With MS-PBEl, we obtain for tetragonal Y2Co5As2 (space group P4/mmm) a magnetic moment of 0.15 μB per atom.

Calculations on SmPd2Al3 (space group P6/mmm) with SCAN yield a formation energy of -0.98 eV per atom.

Calculations on the (1 1 0) surface of tetragonal Mg3Ag2 (space group I4/mmm) with r2SCAN yield a surface energy of 0.90 J/m².

With r2SCAN+U, we obtain for TlCeCu2F8 (space group I422) an electron effective mass of 6.80 electron masses.

With HSE06, we obtain for tetragonal Ir3Ge (space group I4/mcm) an elastic Debye temperature of 370.8 K.

With r2SCAN with spin–orbit coupling, we obtain for hole carriers in hexagonal ordered W0.5Mo0.5S2 (space group P-6m2) (remark: The undoped crystal's own electrons and holes change the coefficient by 10 μV/K or more up to 10¹⁸ per cm³ at 900 K, and the second set's often at heavier doping and lower temperature too. Those values hang on the gap, and on giving electrons and holes the same relaxation time. r2SCAN usually makes a gap too narrow. HSE06 gives these bands a gap of 1.34 eV) a Seebeck coefficient at 300 K (doping 1e+18 per cm³) of 454 μV/K, a Seebeck coefficient at 300 K (doping 1e+19 per cm³) of 260 μV/K, a Seebeck coefficient at 300 K (doping 1e+20 per cm³) of 94 μV/K and a Seebeck coefficient at 300 K (doping 1e+21 per cm³) of 36 μV/K.

With a hydrogen-like model (on r2SCAN+rVV10's band mass), we obtain for Li on Zn's site in CdZn4Te4Se (space group Imm2) (remark: a hydrogen-like estimate) a defect's deepest level, from the nearer band edge of 0.04 eV and a defect's acceptor level, above the valence-band top of 0.04 eV.

With r2SCAN, we obtain for ZrAl8C7 (space group R-3m) (at 300 K) a lattice thermal conductivity of 18 W/(m K), an isotopically pure lattice thermal conductivity of 18 W/(m K), a lattice thermal conductivity in 100 nm grains of 12 W/(m K), a lattice thermal diffusivity of 7.6 mm²/s, an isochoric heat capacity of 2.39 MJ/(m³ K) and a heat capacity weighted anharmonic linewidth percent of frequency of 1.1.

Calculations on monoclinic MnNp2Cl8 (space group C2/m) with r2SCAN+U+rVV10 yield a sizes of spin moments (with spin-orbit coupling, Mn) of 4.50 μB and a sizes of spin moments (with spin-orbit coupling, Np) of 3.54 μB.

With PBEsol, we obtain for hexagonal Sc2TiNbCN3 (space group P63mc) a volume of 10.5 Å³ per atom.

Calculations on orthorhombic Sc2ZnGa5 (space group Pbam) with r2SCAN yield a states at the Fermi level of 0.30 per eV per atom.

With SevenNet-l3i5 (machine-learned potential), we obtain for orthorhombic HfMoNiGa5 (space group Pmm2) a lowest optical phonon at the zone centre (negative if imaginary) of 62.72 cm⁻¹.

Calculations on tetragonal Ti2CrB2 (space group P4/mbm) with r2SCAN yield a largest atomic moment of 1.46 μB, a magnetisation of 0.00 T, a size of the spin polarisation at Fermi level of 0.00 % and a lead of parallel spins over the best other order of -63 meV per magnetic atom.

With r2SCAN, we obtain for perovskite LaWN3 a shear modulus of 57 GPa and a Young's modulus of 155 GPa.

With rSCAN, we obtain for tetragonal BaPbCa2SbBiS (space group I4mm) (remark: doubtful: the cell and its end members may not have kept one structure) an energy of mixing from Ba2Ca2SbBiS and Pb2Ca2SbBiS in the I4mm structure of -15.40 meV/atom.

Calculations on C10H11BrN4 (space group P-1) with r2SCAN+rVV10 yield a mean Bader basin volume (C) of 9.7 Å³, a mean Bader basin volume (H) of 6.2 Å³, a mean Bader basin volume (N) of 13.5 Å³ and a mean Bader basin volume (Br) of 38.1 Å³.